Calculated properties

Formula  Symmetry  Method  Remark  Magnetic moment per formula unit [μB]
VSnPt$_{2}$S$_{8}$  No. 156  r²SCAN+rVV10  another spin order may be lower  1.04